orthorhombic BaSeBr (Immm) was studied in HSE03, where its calculated lowest direct band-gap energy E_dir equals 2.594 eV.

rock-salt ScN (Fm-3m) (+1.5% biaxial strain in the (110) plane) was studied in HSE06, where its calculated lowest direct band-gap energy E_dir equals 1.911 eV, its E_strained − E_unstrained equals 7.891 meV/atom and its mean biaxial stress (tension positive) equals 7.287 GPa. When unstrained ScN (rock-salt, Fm-3m) is measured, the smallest direct gap is 2.1 eV.

Within BLYP, monoclinic Sr2CaSnTe2Se2 (P2/m) (+2.4% shear strain between [001] and [010]) is found to have a calculated lowest direct band-gap energy E_dir of 1.816 eV.

trigonal SrNiSO6 (P312) (+1% biaxial strain in the (0001) plane, other dimensions held) was studied in r2SCAN, where its calculated lowest direct band-gap energy E_dir equals 1.476 eV.

orthorhombic ZnSiN2 (Pna21) (+1.8% shear strain between [001] and [100]) was studied in DSH (remark: doubtful: differences from other cells or methods may come from unequal k-meshes, smearings or other settings), where its calculated lowest direct band-gap energy E_dir equals 5.849 eV.

Within HSE06, cubic lithium calcium cobalt hydride LiCaCoH6 (F-43m) is found to have a calculated lowest direct band-gap energy E_dir of 4.504 eV.

Within TASK, monoclinic CsRbSb2F8 (C2) is found to have a calculated lowest direct band-gap energy E_dir of 5.954 eV.

Within TASK, KMg4As3 (R-3m) is found to have a calculated lowest direct band-gap energy E_dir of 2.367 eV.

monoclinic cesium lanthanum bismuth sulfide Cs2LaBiS4 (P2/m) was studied in SG4, where its calculated lowest direct band-gap energy E_dir equals 2.194 eV.

Within HISS, orthorhombic cadmium platinum tin oxide CdPtSn2O6 (Cmmm) (at 6 GPa) (remark: doubtful) is found to have a calculated lowest direct band-gap energy E_dir of 2.784 eV.

cubic rubidium oxide Rb2O (Fm-3m) (on the lattice of K2O) was studied in HSE06, where its calculated lowest direct band-gap energy E_dir equals 4.049 eV, its Hill shear modulus equals 16.82 GPa, its Hill-averaged Young's modulus equals 45.79 GPa, its second-order elastic constant C11 equals 104.5 GPa, its second-order elastic constant C12 equals 30.37 GPa and its second-order elastic constant C44 equals 9.27 GPa.

monoclinic WOF4 (C2/c) (on the lattice of ReOF4) was studied in HSE06, where its calculated lowest direct band-gap energy E_dir equals 6.203 eV.